Simulation summary

| crystal | space group | case | method | remark | result |
|---|---|---|---|---|---|
| β-LiAl | Fd$\bar{3}$m, cubic | - | r²SCAN+D3(BJ)-ATM | - | density of states N(E) averaged over approximately E$_F$ ± 0.2 eV 0.153 states/eV per atom; mean Fermi speed 5.206 10⁵ m/s; unscreened plasma energy averaged over polarisation directions 2.494 eV; direction-averaged resistivity scaling figure of merit (ρ$_{0λ}$) 42.59 10⁻¹⁶ Ω m² |
| BaMg$_5$Pt$_2$ | Immm, orthorhombic | (010) face, d$_{slab}$ = 4.1 Å | vdW-DF-C09 | doubtful | density of states N(E) averaged over approximately E$_F$ ± 0.2 eV 0.379 states/eV per atom |
| Ta5Mo4 | I4/mmm | (110) surface, 6.8 Å film | DFT-r2SCAN | - | density of states N(E) averaged over approximately E$_F$ ± 0.2 eV 0.878 states/eV per atom |
| Ru5Al3 | Cmmm | on the lattice of Ni5Al3 | DFT-r2SCAN | - | density of states N(E) averaged over approximately E$_F$ ± 0.2 eV 1.006 states/eV per atom |
| MoGeO$_2$ | P3m1, trigonal | - | rev-vdW-DF2 | - | density of states N(E) averaged over approximately E$_F$ ± 0.2 eV 0.370 states/eV per atom; mean Fermi speed 5.590 10⁵ m/s |
| Cr$_2$ZnN | P6$_3$/mmc, hexagonal | - | DFT (LDA) | - | density of states N(E) averaged over approximately E$_F$ ± 0.2 eV 0.652 states/eV per atom |
| BaSrPtBr | P2$_1$/m, monoclinic | - | OFR2 | - | density of states N(E) averaged over approximately E$_F$ ± 0.2 eV 0.397 states/eV per atom |
| BaNiGa2 | Cmcm | +3.38% shear strain between [001] and [010] | DFT-PBEsol | - | density of states N(E) averaged over approximately E$_F$ ± 0.2 eV 0.597 states/eV per atom; strain energy 1.755 meV atom⁻¹; shear stress σ$_s$ 0.798 GPa |
| Sr$_2$CuH$_6$ | P$\bar{3}$m1, trigonal | - | DFT-r2SCAN | - | density of states N(E) averaged over approximately E$_F$ ± 0.2 eV 0.208 states/eV per atom |
| MoPt2-type VNi$_2$ | - | +2.4% equibiaxial strain in (001) | vdW-DF3-opt1 | - | density of states N(E) averaged over approximately E$_F$ ± 0.2 eV 0.926 states/eV per atom; mean Fermi speed 3.329 10⁵ m/s |
| TiTaCu | P4/nmm, tetragonal | - | OFR2 | - | density of states N(E) averaged over approximately E$_F$ ± 0.2 eV 0.947 states/eV per atom |
| IrRhCu$_2$ | P4mm, tetragonal | - | DFT-HSE06 | - | density of states N(E) averaged over approximately E$_F$ ± 0.2 eV 0.501 states/eV per atom; mean Fermi speed 4.451 10⁵ m/s |
| Nb$_4$InGaC$_2$ | P$\bar{6}$m2, hexagonal | -2.4% equibiaxial strain in (0001) | optB88-vdW | - | density of states N(E) averaged over approximately E$_F$ ± 0.2 eV 0.443 states/eV per atom |
| LaPtGe2 | Cmcm | +3.6% uniaxial strain along [010] | DFT-r2SCAN | - | density of states N(E) averaged over approximately E$_F$ ± 0.2 eV 0.346 states/eV per atom; strain energy 9.024 meV atom⁻¹; uniaxial stress (tension positive) 3.728 GPa |
| Ir$_2$Cu | P2/m, monoclinic | - | DFT-PBEsol | - | density of states N(E) averaged over approximately E$_F$ ± 0.2 eV 1.166 states/eV per atom |
| Ti$_3$Ir | Fm$\bar{3}$m, cubic | - | DFT (LDA) | not the ground state | density of states N(E) averaged over approximately E$_F$ ± 0.2 eV 1.612 states/eV per atom; mean Fermi speed 3.009 10⁵ m/s; maximum atom-resolved spin moment 0.000 μB |